Simulation summary

Compound & Symmetry & Case & Functional & Remark & Result \\
\hline
Al$_{3}$CNb$_{3}$ & Fd$\bar{3}$m, No. 227 & - & G₀W₀@r2SCAN & - & G0W0 electron lifetime at 2 eV 8.2 fs; G0W0 electron inelastic mean free path at 2 eV 1.8 nm; G0W0 electron inelastic mean free path at 5 eV 0.4 nm; hot-hole lifetime at 2 eV (G0W0) 6.7 fs; G0W0 hole inelastic mean free path at 2 eV 1.2 nm \\
C$_{16}$H$_{8}$N$_{6}$ & P2$_{1}$/c, No. 14 & - & r2SCAN+rVV10 & - & calculated band gap 1.67 eV \\
Ca$_{7}$Ni$_{4}$Sn$_{13}$ & P4/m, No. 83 & - & r²SCAN & - & mean atoms-in-molecules (AIM) charge on Ca 1.36 e; mean atoms-in-molecules (AIM) charge on Ni -0.60 e; mean atoms-in-molecules (AIM) charge on Sn -0.55 e \\
(023)-oriented AlO$_{5}$Ti$_{2}$ surface & Cmcm, No. 63 & O-terminated, with 2 O beneath & r²SCAN & - & WF 3.58 eV \\
La6CuAg5 & Cmmm & - & r²SCAN & - & plasma energy 4.37 eV; Fermi-surface rms average of v$_{F}$ 5.31 ×10⁵ m/s; figure of merit ρ$_{0λ}$ 14.1 ×10⁻¹⁶ Ω m²; lowest plasma frequency ω$_{p}$ 4.17 eV; largest principal value of ω$_{p}$ 4.57 eV; ρλ product along the best axis 12.8 ×10⁻¹⁶ Ω m² \\
Ba$_{4}$InO$_{8}$Sb & Cmmm, No. 65 & p-type carriers & r2SCAN + spin-orbit coupling & - & S (900 K, doping 1e+18 cm⁻³) 855 μV K⁻¹; S (900 K, doping 1e+19 cm⁻³) 657 μV K⁻¹; S (900 K, doping 1e+20 cm⁻³) 458 μV K⁻¹; S (900 K, doping 1e+21 cm⁻³) 263 μV K⁻¹ \\
AgAsO$_{5}$Ti & C2/c, No. 15 & electrons as charge carriers & r2SCAN + spin-orbit coupling & - & highest power factor normalised by the relaxation time at 300 K 9.7 ×10¹⁰ W/(m K² s); highest power factor normalised by the relaxation time at 600 K 21 ×10¹⁰ W/(m K² s); highest power factor normalised by the relaxation time at 900 K 31 ×10¹⁰ W/(m K² s) \\
BiCl$_{6}$CsK$_{2}$ & C2/c, No. 15 & - & r2SCAN shifted to the HSE06 gap + spin-orbit coupling & - & refractive index n for 589 nm light polarised at 12° to the c axis 1.88; n$_{b}$(589 nm) 1.88; n(589 nm) at 21° from the a axis 1.90 \\
In$_{2}$MgSe$_{4}$ & R$\bar{3}$m, No. 166 & 300 K & r2SCAN+rVV10 & - & a-axis lattice thermal conductivity of a single 100 nm grain 5.7 W m⁻¹ K⁻¹; single-grain lattice thermal conductivity κ$_{l}$ (b axis, 100 nm grain) 5.7 W m⁻¹ K⁻¹; single-grain lattice thermal conductivity κ$_{l}$ (c axis, 100 nm grain) 0.70 W m⁻¹ K⁻¹ \\
Ca$_{2}$O$_{16}$Ti$_{7}$ & R$\bar{3}$, No. 148 & - & r²SCAN & - & bulk-to-shear modulus ratio 2.13; v$_{l}$ 8.90 km s⁻¹; shear sound velocity 4.78 km s⁻¹; Debye velocity 5.34 km s⁻¹; Debye temperature θ$_{D}$ 728 K; amorphous limit of the lattice thermal conductivity 2.2 W m⁻¹ K⁻¹ \\
TiSi(111)/Si(001) contact with Se dopant atoms on interfacial Si sites & - & at a coverage of 1.12 × 10¹⁴ atoms cm⁻² & HSE06 & an idealized interface; the same calculation in r2SCAN failed its lab check & n-type Schottky barrier Φ$_{Bn}$ 0.66 eV; hole Schottky barrier height 0.49 eV \\
Pb$_{2}$SrTe$_{3}$ & P$\bar{3}$m1, No. 164 & - & r²SCAN & - & frequency of the lowest Γ-point optical mode (negative values denote imaginary frequencies) 38.30 cm^-1; mean κ$_{lat}$ (T = 300 K) 0.850 W m⁻¹ K⁻¹; in-plane (⊥ c) lattice thermal conductivity at 300 K 0.836 W m⁻¹ K⁻¹; κ$_{L}$,c(300 K) 0.877 W m⁻¹ K⁻¹; average κ$_{L}$ at 300 K (isotopically pure) 0.851 W m⁻¹ K⁻¹ \\
AsFe$_{5}$ & Cmmm, No. 65 & - & PBEsol & - & frequency of the lowest Γ-point optical mode (negative values denote imaginary frequencies) 97.71 cm^-1 \\
Br$_{9}$TeW & P2$_{1}$/m, No. 11 & - & r2SCAN+U+rVV10 & - & b-axis hole effective mass 1.1 m₀; hole mass 8° off [101] 2.9 m₀; hole mass 15° off [10$\bar{1}$] 13 m₀ \\
CsTaF6 & R-3 & on the lattice of TlTaF6 & TASK & - & calculated minimum direct energy gap 8.040 eV \\
CaCu4P2 & R-3m & - & HSE06 & - & calculated band gap 0.00 eV \\
Mn3Ga2Cr12Se24 & I-4m2 & - & r2SCAN shifted to the HSE06 gap & - & calculated optical absorption onset relative to E$_{g}$ 0.47 eV; photon energy at which the direct absorption coefficient reaches 10 μm⁻¹ 1.91 eV; direct absorption coefficient at 589 nm 18 per μm; theoretical maximum power conversion efficiency of a 0.5 μm thick solar cell from direct absorption 20.1 % \\
C6H2F4 & P21/c & - & r2SCAN+D4 & - & lattice energy U$_{L}$ 60.7 kJ/mol; non-dispersion-corrected lattice energy 29.4 kJ/mol \\
ZnSiAs$_{2}$(100)/CuInSe$_{2}$(103) heterointerface & - & - & r2SCAN+rVV10 with HSE06 band edges & - & valence-band edge of ZnSiAs$_{2}$ above that of CuInSe$_{2}$ -0.0567 eV; conduction-band edge of ZnSiAs$_{2}$ above that of CuInSe$_{2}$ 0.896 eV \\
O$_{4}$WZr & C2/c, No. 15 & - & r²SCAN & - & magnetization M 0.00 Bohr magnetons per atom \\
BeClI & C2/m, No. 12 & - & r2SCAN+rVV10 & - & E_above_hull 30 meV per atom; cohesion energy 3.37 eV per atom; crystallographic density D$_{x}$ 3.30 g/cc; ΔH$_{f}$ (incl. SOC) -1.138 eV per atom \\
P$_{4}$Sr & P2$_{1}$/c, No. 14 & - & r2SCAN+rVV10 & - & C$_{44}$ 31.7 GPa; C$_{55}$ 16.5 GPa; C$_{66}$ 25.2 GPa; C$_{15}$ -3.2 GPa; C$_{25}$ -1.7 GPa; C$_{35}$ -14.7 GPa \\
N_Si at the SiO$_{2}$/Si(001) interface, interface model with a dimer & - & at a coverage of 1.69 × 10¹⁴ atoms cm⁻² & r²SCAN & another sort of site lies lower; energies inside the oxide are probably several eV too high; a lone dopant may differ; an idealized interface; this method failed its lab check & interfacial interstitial energy relative to the main interface site -0.67 eV; relative defect energy of X_O in the interface, referred to the main interface site -0.65 eV; energy for O-site substitution in the SiO$_{2}$ interior with respect to the main interfacial site 0.29 eV; energy for Si-site substitution in the SiO$_{2}$ interior with respect to the main interfacial site 12.54 eV \\
ordered Ti$_{3}$Ga$_{0.5}$Al$_{0.5}$ & P$\bar{6}$m2, No. 187 & - & r²SCAN & - & ε″ (interband, 0.5 eV) 90; ε″ (interband, 0.75 eV) 61; ε″ (interband, 1 eV) 46; ε″ (interband, 1.25 eV) 32; ε″ (interband, 1.5 eV) 25; ε″ (interband, 2 eV) 26 \\
Mg$_{3}$Rh$_{5}$Si$_{2}$ & P4/mbm, No. 127 & - & r²SCAN & - & distance between the nearest rhodium and silicon atoms 2.30 Å; distance between the nearest magnesium and rhodium atoms 2.66 Å; distance between the nearest magnesium and silicon atoms 2.70 Å \\
Pd$_{4}$Sb & Cmmm, No. 65 & - & r²SCAN & - & ε″ (interband, 0.5 eV) 42; ε″ (interband, 0.75 eV) 41; ε″ (interband, 1 eV) 30; ε″ (interband, 1.25 eV) 23; ε″ (interband, 1.5 eV) 21; ε″ (interband, 2 eV) 16 \\
Bi$_{2}$MgRh & P$\bar{3}$m1, No. 164 & - & r²SCAN & - & real part of the dielectric function at 633 nm -8.7; imaginary dielectric function ε$_{2}$(633 nm) 24 \\
MnCl$_{2}$·2H$_{2}$O & C2/m, No. 12 & - & r2SCAN+U+rVV10 & - & magnetization M 0.00 Bohr magnetons per atom \\
AuLaPd$_{6}$ & P4/mmm, No. 123 & - & r²SCAN & - & mean Bader basin volume V$_{Bader}$ of La 17.4 Å^3; mean Bader basin volume V$_{Bader}$ of Pd 16.7 Å^3; mean Bader basin volume V$_{Bader}$ of Au 18.2 Å^3 \\
C$_{19}$H$_{13}$Br$_{2}$N$_{3}$O$_{2}$ & C2/c, No. 15 & - & r2SCAN+rVV10 & - & E_above_hull 280 meV per atom; cohesion energy 5.22 eV per atom; crystallographic density D$_{x}$ 1.81 g/cc \\
layered LiMoO$_{2}$ & R$\bar{3}$m, No. 166 & - & r²SCAN & - & elongation of the Wulff shape 1 \\
C$_{3}$Ca$_{4}$ & P2/m, No. 10 & - & r²SCAN & - & atomic volume 21.8 Å3/atom \\